Simulation summary

| compound | symmetry | functional | remark | result |
|---|---|---|---|---|
| AlYSc2O6 | P4/mmm | MACE-MPA-0 (machine-learned potential) | - | unit cell volume (10 atoms) 132.0 Å³; volume per atom 13.20 Å³ |
| Al2Ga3N3As2 | C2 | MS-PBEl | - | unit cell volume (20 atoms) 302.5 Å³ |
| Ce2P3N7 | C2/c | r²SCAN | - | unit cell volume 584.6 Å³; number of atoms in the cell 48 |
| Y2AlGaN4 | Pm | SevenNet-l3i5 (machine-learned potential) | - | unit cell volume 237.9 Å³; number of formula units Z 2 |
| LiTaPtHg | F-43m | PBEsol | - | unit cell volume 250.7 Å³; number of atoms in the cell 16 |
| Ca3GeS4 | Fmm2 | r²SCAN | - | unit cell volume 734.4 Å³; number of atoms in the cell 32 |
| Ge2SiP4 | I-42m | r²SCAN+rVV10 | - | unit cell volume 278.0 Å³; number of atoms in the cell 14 |
| ScGaTe2Se | P6_3/mmc | r²SCAN+rVV10 | - | unit cell volume 287.0 Å³; number of formula units Z 2 |
| FeB | Cmcm | HSE12s | doubtful | unit cell volume 72.37 Å³; number of formula units Z 4 |
| Ba2InPO6 | Fm-3m | r²SCAN | - | unit cell volume 494.6 Å³; number of atoms in the cell 40 |
| VW2MoB6 | Amm2 | r²SCAN | - | unit cell volume (20 atoms) 182.2 Å³; volume per atom 9.110 Å³ |
| K2SnGeI6 | Pm | PET-MAD-S 1.6 (machine-learned potential) | - | unit cell volume (10 atoms) 434.1 Å³ |
| TiRh3 | Pm-3m | PW91 | - | unit cell volume (Z = 1) 57.31 Å³ |
| CsCoFeO4 | I-4 | r²SCAN+U | - | unit cell volume (14 atoms) 278.2 Å³ |
| Zr6C3O2 | C2/m | HSE12s | - | unit cell volume (Z = 2) 297.8 Å³ |
| Tl2Cu2SnTe4 | Fmm2 | r²SCAN+rVV10 | - | unit cell volume 1015 Å³; number of formula units Z 4 |
| rhombohedral K2Sn2O3 | R-3m | r²SCAN+rVV10 | - | unit cell volume (hexagonal axes, 21 atoms) 435.5 Å³; volume per atom 20.74 Å³ |
| Ra2BaMoO6 | I4/m | r²SCAN | - | unit cell volume 348.2 Å³; number of atoms in the cell 20 |
| SnBiTe3 | P-31m | r²SCAN+D3(BJ) | - | unit cell volume (10 atoms) 361.7 Å³ |
| YAl7N8 | Cm | r²SCAN | - | unit cell volume (32 atoms) 361.0 Å³ |
| Mo6NiRh | Pm-3 | PET-OMAD-S (machine-learned potential) | - | unit cell volume (Z = 1) 116.3 Å³ |
| KHfF5 | Immm | r²SCAN | - | unit cell volume (14 atoms) 280.3 Å³ |
| Al5GaN4AsP | P3 | PBEsol | - | unit cell volume 164.5 Å³; number of atoms in the cell 12 |
| Ti2TaB4 | Imm2 | r²SCAN | - | unit cell volume 138.2 Å³; number of atoms in the cell 14 |